Q: What does DFT-r2SCAN give for hexagonal Pd5AgGa3 (P63/mcm)?
A: The abs. cross section per particle volume (small sphere in water, 400–700 nm) is 25 μm²/μm³ and the abs. cross section per particle volume (small sphere in water, 700–1350 nm) is 4.2 μm²/μm³.

Q: What does DFT-r2SCAN give for orthorhombic Sc2Hf2Al (Cmcm)?
A: The mean Sc Bader volume is 17.2 Å^3, the mean Hf Bader volume is 22.8 Å^3 and the mean Al Bader volume is 25.4 Å^3.

Task: estimate the DFT-HSE06 result for the (001) surface of Pt6Cu5As (Immm) (11.8 Å film).
Answer: theoretical VBM–CBM gap 0.00 eV

Q: What does DFT-r2SCAN give for tetragonal CaZrAs (I4/mmm)?
A: The partial DOS of Ca 3d states at EF per eV and Ca atom is 0.42, the partial DOS of Zr 4d states at EF per eV and Zr atom is 1.21, the partial DOS of As 4s states at EF per eV and As atom is 0.008 and the partial DOS of As 4p states at EF per eV and As atom is 0.079.

Q: What does DFT-r2SCAN give for BiCd2O2(AsO4) (Cmc21)?
A: The elastic modulus c11 is 145 GPa, the elastic modulus c12 is 29.5 GPa, the elastic modulus c13 is 68.2 GPa, the elastic modulus c22 is 69.9 GPa, the elastic modulus c23 is 52.3 GPa and the elastic modulus c33 is 192 GPa.

Task: estimate the r2SCAN+rVV10 result for cubic Nb3Al2C (210) (P4132).
Answer: surface energy γ 2.84 J/m^2

In the lab, Cu2MnIn (Fm-3m) shows a saturation magnetisation of 0.77 T (low temperature, T to 0 K).
Q: What does DFT-r2SCAN give for Heusler Cu2MnIn?
A: The largest local moment is 3.98 μB, the saturation magnetic polarisation Js is 0.80 T, the Fermi-level spin polarization magnitude is 23 % and the ferromagnetic stabilization energy relative to the lowest competing magnetic order is 54 meV per magnetic atom.

Task: estimate the DFT-HSE06 result for CaAu2GeSe4 (I222).
Answer: theoretical smallest valence-to-conduction band separation at the same k-point 1.62 eV, bandgap calculated with spin–orbit coupling (SOC) 1.52 eV and theoretical direct gap Eg,dir with spin-orbit coupling included 1.58 eV

Task: estimate the r2SCAN+rVV10 result for CuIn5Se8 (F-43m) (remark: without LO-TO splitting).
Answer: highest Γ-point phonon frequency 222 cm⁻¹

Q: What does DFT-r2SCAN give for AuAlSiSe4 (I-4)?
A: The directionally averaged hole effective mass (harmonic mean) is 0.996 mₑ, the arithmetic mean of the Voigt and Reuss shear moduli is 22.32 GPa, the Young's modulus (Voigt–Reuss–Hill average) is 57.08 GPa, the single-crystal elastic constant C11 is 61.89 GPa and the single-crystal elastic constant C12 is 28.97 GPa.

Task: estimate the r2SCAN, against HSE06's band edges result for the P_S defect in monoclinic LiAg2CuSi2S6 (Pc).
Answer: dopant acceptor ionization energy EA − EV 1.07 eV and trap depth of the deepest defect level, relative to the nearest band edge 1.07 eV

Q: What does DFT-r2SCAN give for cubic Ra2GdNpO6 (Fm-3m)?
A: The energy above the convex hull is 0.0 meV per atom, the E_coh is 6.19 eV per atom and the ρ is 9.04 g cm⁻³.